We ran HSE06 on Ag1 Cu2 I4 (P-42m, tetragonal) and found that its formation energy from the elements is -0.36 eV atom⁻¹.
When Nb6GaC4 (Cmcm) is calculated with r²SCAN, the formation energy from the elements is -0.64 eV atom⁻¹.
As measured, Ca1 Mg2 (P63/mmc) has a formation enthalpy of -38.911 kJ/mol (298 K). When Ca1 Mg2 (P63/mmc, hexagonal) is calculated with LAK, the formation energy from the elements is -0.13 eV atom⁻¹.
We ran r²SCAN+rVV10 on Au1 Ba6 N1 (P-31m, trigonal) and found that its formation energy from the elements is -0.36 eV atom⁻¹.
When Co2 Cu1 Ni2 (P-3m1, trigonal) is calculated with r²SCAN, the formation energy from the elements is 0.01 eV atom⁻¹.
We ran r²SCAN on C3 Mo2 Y2 (C2/m, monoclinic) and found that its formation energy from the elements is -0.45 eV atom⁻¹.
When Fe5 Ni1 Pt4 (P4/mmm, tetragonal) is calculated with OFR2 (remark: doubtful: it includes the strain energy of another functional's geometry), the formation energy from the elements is -0.17 eV atom⁻¹.
As measured, SbSI (phase not stated) has a formation enthalpy of -25.4 kcal/mol, or -0.367 eV/atom (vapour pressure measurement). When paraelectric SbSI is calculated with r²SCAN+rVV10, the formation energy from the elements is -0.38 eV atom⁻¹.
We ran r²SCAN on Ca2 In1 Ni2 (C2/c, monoclinic) and found that its formation energy from the elements is -0.28 eV atom⁻¹.
We ran PET-OMat-S (machine-learned potential) on GaScIn2N4 (Cmmm) and found that its formation energy from the elements is -0.29 eV atom⁻¹.
When In4 Rh5 Ti1 (P4/mmm, tetragonal) is calculated with r²SCAN, the formation energy from the elements is -0.61 eV atom⁻¹.
When MnCoAs2 (P-3m1) is calculated with r²SCAN, the formation energy from the elements is -0.34 eV atom⁻¹.
We ran r²SCAN+rVV10 on Au2 Cs2 Te4 Zr1 (C222, orthorhombic) and found that its formation energy from the elements is -0.90 eV atom⁻¹.
When Li2GeO3 (P212121) is calculated with r²SCAN, the formation energy from the elements is -2.03 eV atom⁻¹.
We ran LDA on Ba3 O5 Si1 (I4/mcm, tetragonal) (remark: doubtful: it includes the strain energy of another functional's geometry) and found that its formation energy from the elements is -3.33 eV atom⁻¹.
When Cd1 F6 Pb1 Rb2 (Fm-3m, cubic) is calculated with r²SCAN, the formation energy from the elements is -2.68 eV atom⁻¹.
We ran r²SCAN on BaGa2Sb2O7 (R32) and found that its formation energy from the elements is -2.03 eV atom⁻¹.
As measured, YH2 (Fm-3m) has a formation enthalpy of -226 kJ/mol (from hydrogen-saturated metal and H2 gas, van't Hoff plot). When δ-YH2 (Fm-3m) is calculated with optB88-vdW, the formation energy from the elements is -0.78 eV atom⁻¹.
When Be2 Bi1 Sb3 Si2 (C2, monoclinic) is calculated with MACE-MPA-0 (machine-learned potential), the formation energy from the elements is 0.18 eV atom⁻¹.
In experiments on La1 Ni1 (Cmcm), the formation enthalpy is -49.6 kJ/mol, or -0.257 eV/atom (298 K, high temperature calorimetry). We ran MACE-MPA-0 (machine-learned potential) on La1 Ni1 (P63/mmc, hexagonal) and found that its formation energy from the elements is -0.30 eV atom⁻¹.
When Cu1 La1 O3 (Pm-3m, cubic) is calculated with r²SCAN+U, the formation energy from the elements is -2.25 eV atom⁻¹.
When Ac1 B12 Ce1 (P4/mmm, tetragonal) is calculated with r²SCAN, the formation energy from the elements is -0.60 eV atom⁻¹.
We ran r²SCAN+U on Sr2ScMoO6 (P-1) and found that its formation energy from the elements is -3.12 eV atom⁻¹.
When ZrSn3Te7Se (Pm) is calculated with rVV10, the formation energy from the elements is -0.29 eV atom⁻¹.
When Hf1 N1 Ti1 Zn1 (P2/c, monoclinic) (superlattice with 2/2 periodicity) is calculated with r²SCAN, the formation energy from the elements is -1.13 eV atom⁻¹.
When SrCuBiSb (P4/nmm) is calculated with r²SCAN+rVV10, the formation energy from the elements is -0.57 eV atom⁻¹.
We ran r²SCAN on CrB-type TaB and found that its formation energy from the elements is -0.88 eV atom⁻¹.
We ran PBEsol on Cd3 Mg1 S3 Te1 (Pmn21, orthorhombic) and found that its formation energy from the elements is -0.74 eV atom⁻¹.
When TiAuZnAl (F-43m) is calculated with AM05, the formation energy from the elements is -0.29 eV atom⁻¹.
When Heusler Ru2VGa is calculated with r²SCAN, the formation energy from the elements is -0.55 eV atom⁻¹.
We ran r²SCAN+rVV10 on Br6 Cs1 Pb1 Y1 (P312, trigonal) and found that its formation energy from the elements is -1.75 eV atom⁻¹.
When B2 W1 (R-3m, rhombohedral) is calculated with RPA@r²SCAN, the formation energy from the elements is -0.34 eV atom⁻¹.